Computed values

rhombohedral PtO₂ (R3̄m, #166) was studied in r²SCAN+rVV10, where its exfoliation energy equals 27.1 meV Å⁻², its exfoliation energy equals 76 meV/atom and its E_exf (lower-energy stacking) equals 30.1 meV Å⁻². monoclinic AuAgCl₄ (C2/c, #15) was studied in r²SCAN+rVV10, where its exfoliation energy equals 15.0 meV Å⁻², its exfoliation energy equals 65 meV/atom, its IE (monolayer) equals 7.00 eV and its 1L electron affinity equals 5.91 eV. Within r²SCAN+rVV10, monoclinic RhTa₂Se₆ (C2/m, #12) is found to have an exfoliation energy of 22.8 meV Å⁻², an exfoliation energy of 80 meV/atom, a single-layer electronic density of states at the Fermi energy of 0.24 per eV per atom, a monolayer work function of 5.55 eV and a monolayer thickness t (top to bottom atomic plane) of 3.88 angstrom. tetragonal MnCoS₂ (P4̄m2, #115) was studied in r²SCAN+rVV10, where its exfoliation energy equals 20.8 meV Å⁻², its exfoliation energy equals 82 meV/atom, its single-layer electronic density of states at the Fermi energy equals 0.27 per eV per atom and its VB–CB overlap (monolayer) equals 0.35 eV.